First-principles data

| Compound | Symmetry | System | Functional | Remark | Result |
|---|---|---|---|---|---|
| rhombohedral SbAsTeSe2 | R3m, rhombohedral | Ge(As) center, growth conditions most conducive to defect formation | r²SCAN+rVV10 with HSE06 band edges | - | E_form at the VBM (q = 0) 0.45 eV; E_form at the VBM (q = -1) 0.45 eV |
| spinel germanium(IV) nitride | - | Ge(N) center, assuming phase equilibrium with the bulk decomposition products | r²SCAN with HSE06 band edges | - | E_form at the VBM (q = +3) 1.30 eV; E_form at the VBM (q = +2) 3.36 eV; E_form at the VBM (q = +1) 5.13 eV; E_form at the VBM (q = 0) 7.23 eV; E_form at the VBM (q = -1) 9.76 eV |
| hexagonal EuLuSi4N7 | P6_3mc, hexagonal | - | DFT (r2SCAN) | - | formation energy relative to the convex hull 0.0 meV per atom; energy of cohesion 6.00 eV per atom; calculated density 5.95 g/cc |
| tetragonal Y2Cu4Ga3Si | P-4m2, tetragonal | - | DFT (r2SCAN) | - | resistivity–mean free path product along the worst axis 15.8 ×10⁻¹⁶ Ω m² |
| tetragonal Ba2Pt4Sn3Ge | P-4m2, tetragonal | - | DFT (r2SCAN) | - | avg. Bader charge (Ba) 1.31 e; avg. Bader charge (Pt) -1.12 e; avg. Bader charge (Sn) 0.56 e; avg. Bader charge (Ge) 0.18 e |
| Rb2NaAsF6 | Fm-3m | - | DFT (PBEsol) | - | lowest ω_opt(Γ) (< 0 if imaginary) 30.48 cm-1; mean electronic dielectric constant ε∞ 2.420; long-wavelength index of refraction (isotropic average) 1.556; double refraction (ne − no) 0.000 |
| rhombohedral V3N2 | R-3c, rhombohedral | - | DFT (r2SCAN) | - | volume per atom 10 Å3/atom |
| PbTiO3/K0.5Na0.5Ta0.5Sb0.5O3 on Ba0.5Pb0.5TiO3(001) | - | - | a dielectric-dependent hybrid + SOC | - | valence band step from K0.5Na0.5Ta0.5Sb0.5O3 to PbTiO3 1.58 eV; theoretical energy gap of PbTiO3 2.42 eV; theoretical energy gap of K0.5Na0.5Ta0.5Sb0.5O3 5.32 eV |
| orthorhombic C7H4N2O2 | P2_12_12_1, orthorhombic | - | r²SCAN+rVV10 | - | formation energy relative to the convex hull 547 meV per atom; energy of cohesion 5.15 eV per atom; calculated density 1.56 g/cc |
| rhombohedral SrLaSbTe | R3m, rhombohedral | - | DFT (r2SCAN) | - | powder SHG coefficient 17.9 pm/V; largest nonlinear optical coefficient d with fundamental and second harmonic polarised in the same direction 26.4 pm/V; Miller coefficient 0.035 pm/V |
| AuGaAl | P42/mmc | - | DFT (r2SCAN) | - | real part of the dielectric function at 633 nm -2.4; absorptive part ε2 of the complex permittivity for 633 nm light 7.6 |
| monoclinic RbMn2Br6 | C2/m, monoclinic | - | r²SCAN+U+rVV10 | - | spacing between the uppermost valence band and the next one of like spin 0.44 eV |
| monoclinic SnSe5 | C2/m, monoclinic | - | r²SCAN + SOC | The undoped crystal's own electrons and holes change the coefficient by 10 μV/K or more up to 10¹⁸ per cm³ at 600 K and up to 10¹⁹ at 900 K, and the second set's often at heavier doping and lower temperature too. Those values, of which some even have their sign reversed, hang on the gap, and on giving electrons and holes the same relaxation time. r2SCAN usually makes a gap too narrow. HSE06 gives these bands a gap of 0.76 eV | intrinsic Seebeck coefficient along the direction of highest electrical conductivity at 300 K -579 uV/K; intrinsic Seebeck coefficient along the direction of highest electrical conductivity at 600 K -382 uV/K; intrinsic Seebeck coefficient along the direction of highest electrical conductivity at 900 K -303 uV/K; intrinsic Seebeck coefficient along the second most conductive axis at 300 K 115 uV/K; intrinsic Seebeck coefficient along the second most conductive axis at 600 K 20 uV/K; intrinsic Seebeck coefficient along the second most conductive axis at 900 K -62 uV/K |
| orthorhombic CoNi(100) surface | Pnma, orthorhombic | - | DFT (PBEsol) | - | E_surf 2.6 J/m2 |
| rhombohedral PbSnPoSe | R3m, rhombohedral | - | r²SCAN+rVV10 | - | Pb 6s orbital occupancy per atom 1.9; VBM-referenced center of mass of the occupied Pb 6s partial DOS -8.13 eV; Pb 6p orbital occupancy per atom 1.8; Sn 5s orbital occupancy per atom 1.9; VBM-referenced center of mass of the occupied Sn 5s partial DOS -6.21 eV; Sn 5p orbital occupancy per atom 1.9 |
| tetragonal CrPt9Ag2 | P4/mmm, tetragonal | moments aligned ferromagnetically | hybrid DFT (HSE06) | - | electronic density of states near the Fermi level (within about 0.4 eV) 0.609 states/eV per atom; spin polarisation in the vicinity of the Fermi level 6.65 %; maximum local spin moment 3.210 Bohr magnetons |
| monoclinic Mg2MnNb2O8 | C2/c, monoclinic | - | r²SCAN+U | - | n-type DOS effective mass 9.5 m_e; effective density of states at the conduction band edge at 300 K 7.3e+20 cm⁻³; CB1–CB2 separation within the CBM spin channel 0.01 eV; hole eff. mass 18 m_e; hole DOS mass mdh 11 m_e; NV (300 K) 9.3e+20 cm⁻³ |
| Ca3PdGe3 | Cmcm | - | DFT (r2SCAN) | - | incompressibility 63 GPa |
| Na4CoO4 | P-1 | - | r²SCAN+U | - | Co 3d orbital occupancy per atom 6.7; VBM-referenced center of mass of the occupied Co 3d partial DOS -4.94 eV; O 2p orbital occupancy per atom 5.2; VBM-referenced center of mass of the occupied O 2p partial DOS -1.70 eV |
| Zr2VTiSi4 | Pm | - | MACE-MPA-0 (machine-learned potential) | - | lowest ω_opt(Γ) (< 0 if imaginary) 128.7 cm-1 |
| tetragonal SrMg2As2 | I4/mmm, tetragonal | - | PBEsol+D3(BJ) | - | C44 7.49 GPa; median energy of optical transitions 3.287 eV; Hill-averaged Poisson ratio 0.325 |
| B4 zinc(II) oxide | - | (In(Zn) + F(O)) complex | PBE0 | - | (+2/0) defect level above the top of the valence band 2.80 eV |
| monoclinic CsPbVO4 | P2_1/m, monoclinic | - | DFT (r2SCAN) | - | formation energy relative to the convex hull 10 meV per atom; energy of cohesion 5.00 eV per atom; calculated density 5.16 g/cc; formation energy with SOC -2.168 eV per atom |
| InGeS3 | P-31m | - | r²SCAN+rVV10 and r²SCAN | - | frequency ω of the strongest infrared-active mode 193 cm-1; intensity of the strongest IR band 571 km/mol; sum of IR intensities 1554 km/mol; highest polar LO phonon frequency 415 cm-1 |